Simulation summary

Calculations on MgPd4PtAs (space group P4/mmm) with r2SCAN yield an ε_2^inter(3 eV) of 13 and an ε_2^inter(5 eV) of 5.0. Calculations on Ni2Si (space group P4/nmm) with r2SCAN yield an ε_2^inter(0.5 eV) of 54, an ε_2^inter(0.75 eV) of 45, an ε_2^inter(1 eV) of 37, an ε_2^inter(1.25 eV) of 41, an ε_2^inter(1.5 eV) of 29 and an ε_2^inter(2 eV) of 19. With r2SCAN, we obtain for Cu5Au6Ga (space group P2/m) an ε_2^inter(3 eV) of 7.8 and an ε_2^inter(5 eV) of 5.1. With r2SCAN+rVV10, we obtain for rock-salt SnTe (space group Fm-3m) an ε_2^inter(0.5 eV) of 16, an ε_2^inter(0.75 eV) of 28, an ε_2^inter(1 eV) of 52, an ε_2^inter(1.25 eV) of 59, an ε_2^inter(1.5 eV) of 68 and an ε_2^inter(2 eV) of 41. With r2SCAN, we obtain for calcium zirconium platinum arsenide (CaZrPt2As2) (space group P6_3/mmc) an ε_2^inter(0.5 eV) of 25, an ε_2^inter(0.75 eV) of 30, an ε_2^inter(1 eV) of 20, an ε_2^inter(1.25 eV) of 12, an ε_2^inter(1.5 eV) of 8.7 and an ε_2^inter(2 eV) of 9.8. With r2SCAN, we obtain for Y2Mg15Zn2 intermetallic (space group R-3m) an ε_2^inter(3 eV) of 8.0 and an ε_2^inter(5 eV) of 1.6. With r2SCAN, we obtain for La2Ni4GeSi3 (space group P-4m2) an ε_2^inter(0.5 eV) of 64, an ε_2^inter(0.75 eV) of 37, an ε_2^inter(1 eV) of 27, an ε_2^inter(1.25 eV) of 19, an ε_2^inter(1.5 eV) of 13 and an ε_2^inter(2 eV) of 12. Calculations on Y6SiAs2S3 (space group C2/m) with r2SCAN yield an ε_2^inter(3 eV) of 7.1 and an ε_2^inter(5 eV) of 7.0. With r2SCAN+rVV10, we obtain for Hg2SnGeAs4 (space group I-4) an ε_2^inter(0.5 eV) of 5.1, an ε_2^inter(0.75 eV) of 5.6, an ε_2^inter(1 eV) of 7.4, an ε_2^inter(1.25 eV) of 14, an ε_2^inter(1.5 eV) of 20 and an ε_2^inter(2 eV) of 13. Calculations on ZrCu9In2 (space group R-3m) with r2SCAN yield an ε_2^inter(0.5 eV) of 145, an ε_2^inter(0.75 eV) of 72, an ε_2^inter(1 eV) of 59, an ε_2^inter(1.25 eV) of 38, an ε_2^inter(1.5 eV) of 29 and an ε_2^inter(2 eV) of 19. Calculations on barium lanthanum sulfide (BaLa4S5) (space group C2/m) with r2SCAN+rVV10 yield an ε_2^inter(0.5 eV) of 43, an ε_2^inter(0.75 eV) of 8.8, an ε_2^inter(1 eV) of 3.9, an ε_2^inter(1.25 eV) of 2.3, an ε_2^inter(1.5 eV) of 1.6 and an ε_2^inter(2 eV) of 1.5. With r2SCAN, we obtain for ScMg6Ag (space group P-6m2) an ε_2^inter(3 eV) of 8.4 and an ε_2^inter(5 eV) of 2.1. With r2SCAN, we obtain for Zn11GaSn intermetallic (space group C2/m) an ε_2^inter(0.5 eV) of 226, an ε_2^inter(0.75 eV) of 170, an ε_2^inter(1 eV) of 122, an ε_2^inter(1.25 eV) of 88, an ε_2^inter(1.5 eV) of 53 and an ε_2^inter(2 eV) of 24. Calculations on Ce2CoIn8 (space group P4/mmm) with r2SCAN yield an ε_2^inter(3 eV) of 13 and an ε_2^inter(5 eV) of 7.8. Calculations on calcium rhodium phosphide (Ca3Rh4P4) (space group I-43m) with r2SCAN yield an ε_2^inter(3 eV) of 9.6 and an ε_2^inter(5 eV) of 6.0. With r2SCAN, we obtain for palladium gold silicide (Pd2AuSi4) (space group R-3m) an ε_2^inter(3 eV) of 15 and an ε_2^inter(5 eV) of 6.7. Calculations on LiMgPd2In2 intermetallic (space group P-3m1) with r2SCAN yield an ε_2^inter(3 eV) of 9.4 and an ε_2^inter(5 eV) of 6.1. Calculations on Ta2Nb2Mo3 intermetallic (space group R-3m) with r2SCAN yield an ε_2^inter(3 eV) of 22 and an ε_2^inter(5 eV) of 20. Calculations on Y4Au3Al intermetallic (space group Pmm2) with r2SCAN yield an ε_2^inter(0.5 eV) of 66, an ε_2^inter(0.75 eV) of 41, an ε_2^inter(1 eV) of 36, an ε_2^inter(1.25 eV) of 32, an ε_2^inter(1.5 eV) of 22 and an ε_2^inter(2 eV) of 13. With r2SCAN, we obtain for lanthanum nickel iridium antimonide (La2Ni3IrSb4) (space group P-4m2) an ε_2^inter(0.5 eV) of 56, an ε_2^inter(0.75 eV) of 38, an ε_2^inter(1 eV) of 29, an ε_2^inter(1.25 eV) of 20, an ε_2^inter(1.5 eV) of 23 and an ε_2^inter(2 eV) of 16. With r2SCAN, we obtain for Mg4HfPt5 intermetallic (space group P4/mmm) an ε_2^inter(3 eV) of 8.5 and an ε_2^inter(5 eV) of 6.5. Calculations on BaPd3In2 (space group Cmcm) with r2SCAN yield an ε_2^inter(0.5 eV) of 61, an ε_2^inter(0.75 eV) of 42, an ε_2^inter(1 eV) of 32, an ε_2^inter(1.25 eV) of 32, an ε_2^inter(1.5 eV) of 26 and an ε_2^inter(2 eV) of 13. With r2SCAN, we obtain for nickel gallium telluride (Ni6GaTe2) (space group I4mm) an ε_2^inter(3 eV) of 7.5 and an ε_2^inter(5 eV) of 6.6. With r2SCAN, we obtain for Y3ScGa12 intermetallic (space group P4/mmm) an ε_2^inter(3 eV) of 13 and an ε_2^inter(5 eV) of 7.1.